First-principles data

Compound & Method & Result \\
\hline
WS2 containing 10^20.67 Ta atoms/cm³, grown at 1100 °C and anion richness 0.85 (0 = anion-poor, 1 = anion-rich) & VASP (PBEsol) & log10 of the free hole concentration p in cm⁻³ 20.67; μ − μ_sat -0.194 eV \\
GaAs, doped with 10^15.8 cm⁻³ Mg, grown at 875 °C with anion share 0.5 & VASP (PBEsol) & log10 of the free hole concentration p in cm⁻³ 16.47; log10 of the number of compensating elementary charges per cm³ 13.56; μ − μ_sat -1.12 eV \\
MoS2, doped with 10^20.67 cm⁻³ Nb, grown at 1100 °C with anion share 0.9 & our DFT code (r²SCAN) & log10 of the free hole concentration p in cm⁻³ 20.67; μ − μ_sat -0.174 eV \\
200 °C-grown CuBr + 30% CuI alloy (anion share 1, Li dopant at 10^15 atoms/cm³) & VASP (PBEsol with hybrid band edges) & log10 of the free hole concentration p in cm⁻³ 17.65; log10 of the number of compensating elementary charges per cm³ 17.87 \\
1000 °C-grown GaAs + 40% GaP alloy (anion share 0.3, Be dopant at 10^17.9 atoms/cm³) & VASP (PBEsol with hybrid band edges) & log10 of the free hole concentration p in cm⁻³ 17.83; acceptor energy level 0.0278 eV; μ − μ_sat -1.00 eV \\
GaSb containing 10^20.21 Zn atoms/cm³, grown at 700 °C and anion richness 1 (0 = anion-poor, 1 = anion-rich) & VASP (PBEsol) & log10 of the free hole concentration p in cm⁻³ 20.21; acceptor energy level 0.0105 eV; log10 of the number of compensating elementary charges per cm³ 16.26; μ − μ_sat -0.478 eV \\
MoSe2 containing 10^19.7 Nb atoms/cm³, grown at 800 °C and anion richness 1 (0 = anion-poor, 1 = anion-rich) & VASP (PBEsol with hybrid band edges) & log10 of the free hole concentration p in cm⁻³ 18.72; acceptor energy level 0.147 eV; μ − μ_sat -0.223 eV \\
SnS containing 10^18.68 Na atoms/cm³, grown at 340 °C and anion richness 1 (0 = anion-poor, 1 = anion-rich) & our DFT code (r²SCAN) & log10 of the free hole concentration p in cm⁻³ 19.60; μ − μ_sat -0.298 eV \\
450 °C-annealed AlAs with a GaAs content of 40% and beryllium doping of 10^19.45 cm⁻³ (growth conditions: 900 °C, anion share 0.66, 10^−1 bar hydrogen) & HSE (33% exact exchange) defect energies in mass action & log10 of the free hole concentration p in cm⁻³ 19.43; μ − μ_sat -0.0859 eV \\
CuInSe2 with Mg impurities at 10^20 cm⁻³, obtained under growth conditions of T = 950 °C, anion share 0.8 and Cu share 1 & our DFT code (r²SCAN) & log10 of the free hole concentration p in cm⁻³ 20.98; log10 of the number of compensating elementary charges per cm³ 18.83; μ − μ_sat -0.313 eV \\
cadmium-doped GaSe (10^16 cm⁻³) codoped with oxygen (10^16 cm⁻³) and grown at T = 575 °C with anion share 1 & VASP (PBEsol with hybrid band edges) & log10 of the free hole concentration p in cm⁻³ 15.69; acceptor energy level 0.177 eV; log10 of the number of compensating elementary charges per cm³ 14.95; μ − μ_sat -0.127 eV \\
Ge:Al ([Al] = 10^18 cm⁻³) grown at 800 °C & VASP (PBEsol with hybrid band edges) & log10 of the free hole concentration p in cm⁻³ 18.00; acceptor energy level 0.00694 eV; μ − μ_sat -0.920 eV \\
CuGaO2 with Mg impurities at 10^20.7 cm⁻³, obtained under growth conditions of T = 700 °C, anion share 0.7 and Cu share 1 & our DFT code (r²SCAN) & log10 of the free hole concentration p in cm⁻³ 19.46; acceptor energy level 0.452 eV; log10 of the number of compensating elementary charges per cm³ 12.95 \\
GaAs, doped with 10^18.5 cm⁻³ Ge, grown at 480 °C with anion share 0 & VASP (PBEsol with hybrid band edges) & log10 of the free hole concentration p in cm⁻³ 17.77; log10 of the number of compensating elementary charges per cm³ 18.04; log10 dopant solubility [cm^-3] 18.92; μ − μ_sat -0.0667 eV \\
Si with 5% Ge, doped with 10^19.23 cm⁻³ Al, grown at 900 °C & our DFT code (r²SCAN) & log10 of the free hole concentration p in cm⁻³ 19.23; log10 dopant solubility [cm^-3] 19.45 \\
(Be, Ag)-codoped CuAlS2 (10^19.58 and 10^20.3 cm⁻³, respectively) grown with copper share 0.95 and anion share 1 at 680 °C & VASP (PBEsol) & log10 of the free hole concentration p in cm⁻³ 20.51; log10 of the number of compensating elementary charges per cm³ 16.73; μ − μ_sat -0.191 eV \\
880 °C-grown BP + 15% BAs alloy (anion share 1, Be dopant at 10^19 atoms/cm³) & VASP (PBEsol with hybrid band edges) & log10 of the free hole concentration p in cm⁻³ 18.80; log10 of the number of compensating elementary charges per cm³ 16.01; log10 dopant solubility [cm^-3] 17.77; μ − μ_sat 0.554 eV \\
co-doped GeSi alloy (Si fraction: 42%, Ga doping: 10^20.35/cm³, Sn doping: 10^20/cm³, growth conditions: 900 °C and 10^0 bar hydrogen) & VASP (PBEsol with hybrid band edges) & log10 of the free hole concentration p in cm⁻³ 20.35; acceptor energy level 0.0228 eV; log10 dopant solubility [cm^-3] 20.33; μ − μ_sat 0.0131 eV \\
CuI containing 10^19.25 Se atoms/cm³, grown at 250 °C and anion richness 0.69 (0 = anion-poor, 1 = anion-rich) & VASP (PBEsol with hybrid band edges) & log10 of the free hole concentration p in cm⁻³ 18.45; log10 of the number of compensating elementary charges per cm³ 18.95; log10 dopant solubility [cm^-3] 15.92; μ − μ_sat 0.182 eV \\
BP containing 10^17 Be atoms/cm³, grown at 900 °C and anion richness 0.5 (0 = anion-poor, 1 = anion-rich) & VASP (PBEsol with hybrid band edges) & log10 of the free hole concentration p in cm⁻³ 16.93; log10 dopant solubility [cm^-3] 18.31; μ − μ_sat -0.556 eV \\
CdTe containing 10^16.8 As atoms/cm³, grown at 1000 °C and anion richness 0.27 (0 = anion-poor, 1 = anion-rich) & our DFT code (r²SCAN) & log10 of the free hole concentration p in cm⁻³ 17.85; acceptor energy level 0.0518 eV; log10 dopant solubility [cm^-3] 20.01; μ − μ_sat -1.27 eV \\
Ge:Ga ([Ga] = 10^20.08 cm⁻³) grown at 825 °C & VASP (PBEsol with hybrid band edges) & log10 of the free hole concentration p in cm⁻³ 20.08; acceptor energy level 0.00817 eV; log10 of the number of compensating elementary charges per cm³ 13.26; μ − μ_sat -0.356 eV \\
arsenic-doped ZnTe (10^18.62 cm⁻³) codoped with aluminum (10^18.5 cm⁻³) and grown at T = 1000 °C with anion share 0.66 & HSE (33% exact exchange) defect energies in mass action & log10 of the free hole concentration p in cm⁻³ 17.87 \\
Ge, doped with 10^20.12 cm⁻³ B, grown at 600 °C & our DFT code (r²SCAN) & log10 of the free hole concentration p in cm⁻³ 20.12; μ − μ_sat 0.611 eV \\
450 °C-annealed ZnTe with a MgTe content of 36% and phosphorus doping of 10^18.5 cm⁻³ (growth conditions: 830 °C, anion share 0.67, 10^−1 bar hydrogen) & HSE (33% exact exchange) defect energies in mass action & log10 of the free hole concentration p in cm⁻³ 17.28 \\
GaAs containing 10^18.5 Zn atoms/cm³, grown at 480 °C and anion richness 0.8 (0 = anion-poor, 1 = anion-rich) & VASP (PBEsol) & log10 of the free hole concentration p in cm⁻³ 18.50; log10 of the number of compensating elementary charges per cm³ 12.54; log10 dopant solubility [cm^-3] 20.46; μ − μ_sat -0.663 eV \\
GaSb, doped with 10^20.7 cm⁻³ Be, grown at 700 °C with anion share 0.85 & our DFT code (r²SCAN) & log10 of the free hole concentration p in cm⁻³ 20.70; log10 dopant solubility [cm^-3] 20.61 \\
GaP containing 10^17.24 Zn atoms/cm³, grown at 710 °C and anion richness 0.5 (0 = anion-poor, 1 = anion-rich) & VASP (PBEsol with hybrid band edges) & log10 of the free hole concentration p in cm⁻³ 17.20; log10 of the number of compensating elementary charges per cm³ 13.53; μ − μ_sat -0.653 eV \\
MoTe2, doped with 10^16.48 cm⁻³ Zr, grown at 800 °C with anion share 0.35 & VASP (PBEsol) & log10 of the free hole concentration p in cm⁻³ 16.48; acceptor energy level 0.103 eV; log10 dopant solubility [cm^-3] 19.18; μ − μ_sat -0.618 eV \\
Si:Ga ([Ga] = 10^19.84 cm⁻³) grown at 880 °C & VASP (PBEsol) & log10 of the free hole concentration p in cm⁻³ 19.84; log10 dopant solubility [cm^-3] 19.84; μ − μ_sat 0.00118 eV \\
CuGaSe2 with Na impurities at 10^18.5 cm⁻³, obtained under growth conditions of T = 550 °C, anion share 1 and Cu share 0.3 & VASP (PBEsol with hybrid band edges) & log10 of the free hole concentration p in cm⁻³ 17.05; log10 dopant solubility [cm^-3] 19.26; μ − μ_sat -0.125 eV \\
850 °C-grown GaAs + 50% GaP alloy (anion share 0.7, Be dopant at 10^18.75 atoms/cm³) & our DFT code (r²SCAN) & log10 of the free hole concentration p in cm⁻³ 18.75; log10 of the number of compensating elementary charges per cm³ 13.78; μ − μ_sat -0.647 eV \\